Simulation summary

Al-doped 4H-SiC (N_Al = 10^17.7 cm⁻³, T_growth = 1200 °C, anion share = 0.8) was studied in our DFT code (r2SCAN), where its log10 hole carrier concentration (cm-3) equals 17.24 and its supersaturation of the dopant equals -0.901 eV.
Within our DFT code (r2SCAN), P-doped ZnTe (10^19.3 cm⁻³) grown at 1000 °C with an anion share of 0.3 is found to have a log10 hole carrier concentration (cm-3) of 19.30 and a supersaturation of the dopant of -0.583 eV.
Zn-doped GaSe (10^18 cm⁻³) grown at 900 °C with an anion share of 0.9 was studied in VASP (PBEsol with hybrid band edges), where its log10 hole carrier concentration (cm-3) equals 15.43, its acceptor level measured from the valence-band edge equals 0.239 eV, its log10(compensating charge concentration [cm^-3]) equals 17.55, its log10 of the solubility limit in cm⁻³ equals 18.24 and its supersaturation of the dopant equals -0.100 eV.
Within HSE06 defect energies in mass action, As-doped WSe2 (10^19.85 cm⁻³) grown at 600 °C with an anion share of 0.15 is found to have a log10 hole carrier concentration (cm-3) of 18.90 and a supersaturation of the dopant of 0.375 eV.
Within HSE (33% exact exchange) defect energies in mass action, GaAs, doped with 10^20.5 cm⁻³ Be, grown at 900 °C with anion share 0.7 is found to have a log10 hole carrier concentration (cm-3) of 20.38 and a supersaturation of the dopant of 0.270 eV.
Within VASP (PBEsol with hybrid band edges), SnS, doped with 10^18.41 cm⁻³ Na, grown at 490 °C with anion share 1 is found to have a log10 hole carrier concentration (cm-3) of 19.27, an acceptor level measured from the valence-band edge of 0.00140 eV, a log10(compensating charge concentration [cm^-3]) of 12.26 and a supersaturation of the dopant of -0.461 eV.